formula; theory; remark; result
tetragonal Ca4Sb2O(001)/cubic SrO(100) interface; r2SCAN+rVV10; -; "interface separation energy 0.567 J m⁻²; shortest film–substrate distance 2.36 angstrom; interface dipole 2.44 eV"
orthorhombic NiGe(101)/rhombohedral CdCl2(0001) interface; r2SCAN+rVV10; this method failed a lab check: work of separation; interface separation energy 0.239 J m⁻²
pyrite-type PdAs2(111)/α-Zn2SiO4(21-31) interface; r2SCAN+rVV10; this method failed a lab check: work of separation; interface separation energy 1.10 J m⁻²
orthorhombic PdGe(111)/orthorhombic KCuO2(010) interface; r2SCAN+rVV10; this method failed a lab check: work of separation; interface separation energy 0.54 J m⁻²
α-Al(100)/orthorhombic PbCl2(100) interface; r2SCAN+rVV10; this method failed a lab check: work of separation; interface separation energy 0.427 J m⁻²
tetragonal Sr2TiO4(001)/cubic GaAs(110) interface; r2SCAN+rVV10; -; "interface separation energy 0.780 J m⁻²; shortest film–substrate distance 1.89 angstrom; interface dipole -2.99 eV"
hexagonal Nd2O3(0001)/cubic Ag2O(100) interface; r2SCAN+rVV10; -; "interface separation energy 1.25 J m⁻²; shortest film–substrate distance 2.12 angstrom; interface dipole 0.260 eV"
tetragonal BiOCl(001)/cubic AgBr(100) interface; r2SCAN+rVV10; -; "interface separation energy 0.543 J m⁻²; shortest film–substrate distance 2.74 angstrom; interface dipole 0.0844 eV"
rhombohedral InGaZnO4(11-20)/chalcopyrite-type CuPN2(100) interface; r2SCAN+rVV10; -; "interface separation energy 2.10 J m⁻²; shortest film–substrate distance 1.56 angstrom; interface dipole -0.67 eV"
Rh(111)/AlN(10−10) (wurtzite structure); r2SCAN+rVV10; this method failed its lab check; "work of interfacial separation per unit area 2.64 J m⁻²; work of adhesion Wad (at most 2γ_metal) 2.64 J m⁻²; wetting angle 91 °"
I4/mmm HfH2(101) on C2/m In2Ge2O7(111); r2SCAN+rVV10; this method failed a lab check: work of separation; interface separation energy 2.56 J m⁻²
rock-salt MgO(100)/tetragonal Ba2ZnN2(001) interface; r2SCAN+rVV10; -; "interface separation energy 0.630 J m⁻²; shortest film–substrate distance 2.34 angstrom; interface dipole 1.80 eV"
hexagonal NbB2(10-11)/hexagonal Mg(0001) interface; r2SCAN+rVV10; -; "interface separation energy 2.02 J m⁻²; shortest film–substrate distance 2.32 angstrom; work function difference (NbB2 minus Mg) 0.55 eV"
4H SiC(10-10)/cubic ZnGa2O4(111) interface; r2SCAN+rVV10; -; "interface separation energy 3.61 J m⁻²; shortest film–substrate distance 1.62 angstrom; interface dipole 2.55 eV"
tetragonal CaHCl(001)/cubic SrTiO3(100) interface; r2SCAN+rVV10; -; "interface separation energy 0.630 J m⁻²; shortest film–substrate distance 2.66 angstrom; interface dipole -0.713 eV"
orthorhombic GeS(100)/α-Cr2O3(0001) interface; r2SCAN+rVV10; -; "interface separation energy 0.750 J m⁻²; shortest film–substrate distance 2.01 angstrom; interface dipole 0.454 eV"